Calculated properties

Compound, Space group, Functional, Unit cell volume [Å³], Number of atoms in the cell, Volume per atom [Å³]
PdRuLa2C, No. 123, DFT (r2SCAN), 108.6, 5, 21.71